Computed values

* Sc₂S₃ [C2/c]: HSE06 + SOC thermoelectric power of the undoped crystal at 900 K with density-of-states scattering -404 uV/K
* ZnSnGePBi [P1]: r²SCAN crystal density 6.603 g/cm^3, avg. NN distance rNN 2.512 Å, lattice constant a 4.202 Å, b 4.978 Å, lattice constant c 6.430 Å, average distance between Bi and its 4 nearest neighbours 2.865 Å
* SnAuMn₂S₄ [I4̄2m]: r²SCAN (remark: doubtful: it includes the strain energy of another functional's geometry) formation energy per atom -0.55 eV per atom
* AlGeTe3 [P21/m], on the lattice of InGeTe3: BEEF-vdW electronic density of states near the Fermi level (within about 0.2 eV) 0.395 states/eV per atom
* V2NiRu [P4/mmm]: r²SCAN (remark: metallic, and in good metals electrons carry most of the heat) K/μ 2.72, longitudinal wave velocity 6.14 km/s, shear-wave speed cs 3.05 km/s, mean acoustic wave velocity 3.43 km/s, Debye temperature θD 438 K, κ_min 1.3 W/m·K
* V₂S [P4/nmm], v_S⁰, 24-atom cell: HISS electronic density of states near the Fermi level (within about 0.4 eV) 0.477 states/eV per atom
* HfAl5 [Cmmm], +2% uniaxial strain along [001], other dimensions held: HSE06 electronic density of states near the Fermi level (within about 0.2 eV) 0.451 states/eV per atom, strain energy per atom 3.398 meV atom⁻¹, uniaxial stress (+ tensile, − compressive) 2.703 GPa
* Zn₂SiTe₄ [I4̄], temperature: 300: r²SCAN+rVV10 lattice contribution to the c-axis thermal conductivity at 300 K from Boltzmann transport theory at the r2SCAN level 4.07 W/m·K
* Li3Mg [Fm-3m], on the lattice of Li3Tl: TM electronic density of states near the Fermi level (within about 0.2 eV) 0.505 states/eV per atom, mean carrier speed at the Fermi energy 7.505 10⁵ m/s
* potassium Kurrol's salt (KPO₃): r²SCAN elastic modulus c44 15.5 GPa, elastic modulus c55 16.4 GPa, elastic modulus c66 20.6 GPa, elastic modulus c15 3.2 GPa, elastic modulus c25 4.2 GPa, elastic modulus c35 -1.9 GPa
* CdPd₆Ce [P4/mmm]: r²SCAN n(Ce 5d) per atom summed over filled states 2.5, Ce 5d-band center vs. EF (occupied states) -3.17 eV, n(Ce 4f) per atom summed over filled states 1.0, Ce 4f-band center vs. EF (occupied states) -1.83 eV, n(Pd 4d) per atom summed over filled states 9.3, Pd 4d-band center vs. EF (occupied states) -2.68 eV
* Nb3Cr8Al [R3m]: r²SCAN formation energy per atom 0.11 eV per atom